{"compound": "Sc3GaO", "space_group": "P63/mmc", "method": "AM05", "cell volume V [Å³]": 162.4, "number of atoms in the cell": 10, "volume per atom [Å³]": 16.24}